Computed values

With r2SCAN+D3(BJ), we obtain for Sc4AuAg2Cd (space group R-3m, rhombohedral) a conventional cell volume (hexagonal axes) of 475.2 Å³, a number of formula units Z of 3 and a volume per atom of 19.80 Å³.

Calculations on Ti3CoPt2Ge3 (space group R32, rhombohedral) with PBEsol yield a cell volume V (hexagonal axes, 27 atoms) of 389.8 Å³ and a volume per atom of 14.44 Å³.

With PET-MAD-S 1.6 (machine-learned potential), we obtain for MgZn2SeTe2 (space group P3m1) a unit-cell volume of 168.5 Å³ and a number of atoms in the cell of 6.

Calculations on Nb5VO15 (space group Cc, monoclinic) with r2SCAN yield a cell volume V (Z = 4) of 992.0 Å³.

Calculations on ScGa3O6 (space group R3, rhombohedral) with MACE-MPA-0 (machine-learned potential) yield a unit cell volume (hexagonal axes) of 314.4 Å³ and a number of atoms in the cell of 30.

With rev-vdW-DF2, we obtain for orthorhombic BeSiN2 (space group Pna21) a volume of the unit cell of 134.7 Å³ and a number of formula units Z of 4.

Calculations on TiVO4 (space group I-4m2) with PET-OMat-S (machine-learned potential) yield a cell volume V of 139.3 Å³ and a number of formula units Z of 2.

With r2SCAN, we obtain for RhGe63 (space group P-43m) a conventional cell volume of 1459 Å³ and a number of formula units Z of 1.